First-principles data

crystal; space group; case; method; remark; result
NiCuSn4; P4/mmm; -; r²SCAN; -; "mean Bader basin volume (Ni) 15.3 Å³; mean Bader basin volume (Cu) 15.5 Å³; mean Bader basin volume (Sn) 23.9 Å³"
Sr10Ce2Cu3O6N6; Immm; -; r²SCAN; -; surface energy of the lowest termination of the easiest face 0.56 J/m²
RhPtZnIn; F-43m; -; r²SCAN; -; states at the Fermi level 0.57 per eV per atom
Ta5Cr; Cmmm; neutral Ta vacancy (VTa) (site 1 of 3), 24-atom supercell; r²SCAN; -; "mean outward shift of the defect site's first shell of neighbours -0.028 Å; largest shift of a host atom 0.199 Å"
La3RuI3; P21/m; electron carriers; HSE06 + SOC; -; "Seebeck coefficient at 900 K (doping 1e+18 per cm³) 48 μV/K; Seebeck coefficient at 900 K (doping 1e+19 per cm³) 45 μV/K; Seebeck coefficient at 900 K (doping 1e+20 per cm³) 8 μV/K; Seebeck coefficient at 900 K (doping 1e+21 per cm³) -72 μV/K"
CaTiIr2; P4/mmm; -; GGA-PBEsol; doubtful; mean Fermi velocity 5.980 10⁵ m/s
ordered TlI0.8Cl0.2; I4; -; r²SCAN+rVV10; -; "hole mass (in the ab plane) 0.52 m_e; hole mass (along c) 0.43 m_e"
Ag2TlSe2; I4/mmm; on the lattice of Cu2TlSe2; r²SCAN; -; "mean distance to the nearest neighbour 2.790 Å; mean distance from the Ag site to its 8 nearest neighbours 2.705 Å"
trirutile-type Al2TeO6 (101) surface; -; -; r²SCAN+U+rVV10; about 1.1 eV more on a face of like energy; "surface semilocal electron affinity 4.28 eV; surface semilocal ionisation energy 7.37 eV"
Sr2IrCuN; P4/mmm; -; r²SCAN; -; bulk modulus 75 GPa
SrBa2PbTeSe3; Pm; -; optB88-vdW; -; "transverse speed of sound in a polycrystal 2.047 km/s; elastic Debye temperature 205.7 K"
VPd2Ge3; Pnma; spin polarization neglected; r²SCAN; -; formation energy -0.31 eV/atom